Simulation summary

RuSi2 in Cmce, interstitial He / DFT (r2SCAN) / change of the cell's net moment with one He atom added 0.00 μB